DFT results

Calculations on orthorhombic hafnium vanadium oxide (HfV2O) [Cmmm] with PBEsol+DMFT yield an electronic heat capacity coefficient γ of 15.224 mJ/(mol K²).

Calculations on gamma-TiAl [P4/mmm] with PBEsol+DMFT yield an electronic heat capacity coefficient γ of 5.830 mJ/(mol K²).

With PBEsol+DMFT, we obtain for trigonal V2SSeTe2 [P3m1] an electronic heat capacity coefficient γ of 46.872 mJ/(mol K²).

Calculations on TaVB4 [P6/mmm] with PBEsol+DMFT yield an electronic heat capacity coefficient γ of 6.948 mJ/(mol K²).

Calculations on orthorhombic intermetallic TaW4Ti [Cmm2] with PBEsol+DMFT yield an electronic heat capacity coefficient γ of 14.532 mJ/(mol K²).

Calculations on orthorhombic intermetallic LaRhPt [Imma] with PBEsol+DMFT yield an electronic heat capacity coefficient γ of 5.907 mJ/(mol K²).

Calculations on MnSi2 [P4/mmm] with PBEsol+DMFT yield an electronic heat capacity coefficient γ of 5.136 mJ/(mol K²).

With PBEsol+DMFT, we obtain for monoclinic niobium tin sulfide (NbSnS4) [C2/m] an electronic heat capacity coefficient γ of 9.000 mJ/(mol K²).